Simulation summary

[r2SCAN] Ba2CmReO6 in Fm-3m: size of the spin moment μS per curium atom with spin-orbit interaction included = 6.04 μB, size of the spin moment per rhenium atom with spin-orbit interaction included = 0.83 μB, total spin magnetic moment with spin-orbit coupling = 4.89 μB per formula unit
[r2SCAN] FeNi14Sb in P4/mmm, #123, Mössbauer hyperfine parameters of 121Sb: Sb isomer shift relative to InSb = 3.44 mm/s, e²qQ for Sb = -0.90 mm/s, electric field gradient Vzz at Sb = 2.05 ×10²¹ V/m², η of the EFG at Sb = 0.00